Computed values

zinc-blende CdSe (space group F4̄3m, cubic) was studied in r2SCAN+rVV10, where its total spin moment equals 0.00 μB per formula unit.
Within r2SCAN+rVV10, PbO (space group Ibam, orthorhombic) is found to have a net magnetic moment of 0.00 μB per formula unit.
Al₁₅Sc₂Li₃ (space group R3̄m, rhombohedral) was studied in r2SCAN meta-GGA, where its total magnetic moment per formula unit equals 0.00 μB.
BeZnGe2As4 (space group I-4) was studied in r2SCAN meta-GGA, where its total magnetic moment per formula unit equals 0.00 μB.